Calculated properties

Task: estimate the r2SCAN result for CaGaLa (P6_3/mmc, No. 194).
Answer: solar absorptivity of the opaque material 45 %, VLT (10 nm film) 22 %, width of the hyperbolic region 0.00 eV and mean ε2 over 800–2500 nm (interband only, no Drude term) 28

Task: estimate the r2SCAN+rVV10 result for Ba6FNPb2 (Fm-3m, No. 225).
Answer: solar absorptivity of the opaque material 60 %, VLT (10 nm film) 35 % and mean ε2 over 800–2500 nm (interband only, no Drude term) 13

Task: estimate the r2SCAN+rVV10 result for AgAsCu2Te4 (I-42m, No. 121).
Answer: solar absorptivity of the opaque material 61 %, VLT (10 nm film) 34 %, width of the hyperbolic region 0.00 eV and mean ε2 over 800–2500 nm (interband only, no Drude term) 18

Task: estimate the r2SCAN result for BC3La3 (Cmcm, No. 63).
Answer: solar absorptivity of the opaque material 63 %, VLT (10 nm film) 37 %, width of the hyperbolic region 0.00 eV and mean ε2 over 800–2500 nm (interband only, no Drude term) 7.1

Task: estimate the r2SCAN result for EuMgCdAs2 (P3m1).
Answer: solar absorptivity of the opaque material 68 %, VLT (10 nm film) 55 %, width of the hyperbolic region 0.00 eV and mean ε2 over 800–2500 nm (interband only, no Drude term) 4.5

Q: What does r2SCAN+rVV10 give for GaGeSb (R-3m, No. 166)?
A: The solar absorptivity of the opaque material is 58 %, the VLT (10 nm film) is 25 %, the width of the hyperbolic region is 0.00 eV and the mean ε2 over 800–2500 nm (interband only, no Drude term) is 2.6.